## DyTmAg₂Se₄ (space group Cmm2, orthorhombic)
DFT (r2SCAN) results
electron DOS mass mde: 0.47 m_0
Nc at 300 K: 8.2e+18 per cm³
energy separation between the two lowest conduction bands: 0.21 eV
valence-band hole effective mass: 0.58 m_0
hole density-of-states effective mass: 0.56 m_0
valence-band effective DOS at 300 K: 1e+19 per cm³

## MnMoF₅ (space group C2/c, monoclinic)
r²SCAN+U results
electron DOS mass mde: 0.82 m_0
Nc at 300 K: 1.9e+19 per cm³
energy of the next same-spin conduction band above the lowest conduction band: 0.54 eV
absolute energy difference between the majority- and minority-spin conduction band edges: 0.05 eV
valence-band hole effective mass: 4.5 m_0
hole density-of-states effective mass: 3.7 m_0

## CaCo₂O₄ (space group Cmcm, orthorhombic)
r²SCAN+U results
electron DOS mass mde: 23 m_0
Nc at 300 K: 2.7e+21 per cm³
energy of the next same-spin conduction band above the lowest conduction band: 0.00 eV
valence-band hole effective mass: 2.4 m_0
hole density-of-states effective mass: 4.8 m_0
valence-band effective DOS at 300 K: 2.7e+20 per cm³

## CH₆MnN₁₀ (space group P2₁/c, monoclinic)
r²SCAN+rVV10 results
electron DOS mass mde: 3.5 m_0
Nc at 300 K: 1.7e+20 per cm³
energy of the next same-spin conduction band above the lowest conduction band: 0.00 eV
valence-band hole effective mass: 5.4 m_0
hole density-of-states effective mass: 7.8 m_0
valence-band effective DOS at 300 K: 5.5e+20 per cm³